Computed values

| crystal | space group | theory | ε1 at 633 nm | imaginary part of the dielectric function at 633 nm |
|---|---|---|---|---|
| La2CuAu3Si4 | #115 | r²SCAN | 5.3 | 18 |
| CaLa6In5 | #71 | r²SCAN | -3.3 | 21 |
| RaMgSi | #129 | r²SCAN | 13 | 21 |
| AgAu4 | #12 | r²SCAN | -12 | 1.9 |
| Sr2MgGa | Fm-3m | r²SCAN | -7.2 | 17 |
| Zr6Si2P | #189 | r²SCAN | -6.0 | 26 |
| YScZn2 | #123 | r²SCAN | 1.2 | 18 |
| PrAsSe | #129 | r²SCAN | -0.03 | 3.8 |
| BaFeZnGa2 | #123 | r²SCAN | 5.1 | 23 |
| BaSrCa2Ni | #123 | r²SCAN | -3.9 | 9.4 |
| Zr3NiS | #62 | r²SCAN | 0.52 | 21 |
| Pt3Ga2Sb | #63 | r²SCAN | -7.1 | 11 |
| Zr2Sb | #62 | r²SCAN | 2.2 | 18 |
| YSc2Cu2Ga2 | R-3m | r²SCAN | -0.21 | 17 |
| SrIrSn3 | I4mm | r²SCAN | 0.31 | 16 |
| Sc4S3 | #65 | r²SCAN | -6.9 | 13 |
| LaYCu3 | #63 | r²SCAN | -11 | 9.5 |
| NbPd14Zn | #123 | r²SCAN | -16 | 27 |
| Pd12AuIn3 | P4/mmm | r²SCAN | -7.7 | 18 |
| Ca3Ga3Al2 | Cmcm | r²SCAN | -0.45 | 26 |
| Pt5AgP | #123 | r²SCAN | -11 | 25 |
| SrAgGe2 | #11 | r²SCAN | 8.9 | 13 |
| Mg4Pd5Au | P4/mmm | r²SCAN | -9.7 | 13 |
| HfCo4Sn | #216 | r²SCAN | -0.29 | 35 |
| Zr6Rh5Au | Immm | r²SCAN | -6.0 | 9.4 |
| K3Ag2Cl6 | #139 | r2SCAN+rVV10 | 2.1 | 0.58 |
| Ba3Pd4In2 | #12 | r²SCAN | -3.3 | 9.9 |
| ordered LaGe1.5Si0.5 | #69 | r²SCAN | -3.6 | 15 |
| Sr2AmVO6 | Fm-3m | r²SCAN | 1.6 | 1.3 |
| NbPd9Ga2 | #123 | r²SCAN | -1.4 | 41 |
| Y3Mg3Pt2Ga | #189 | r²SCAN | -5.5 | 19 |
| Sc2Cu2Zn15 | #166 | r²SCAN | -1.3 | 18 |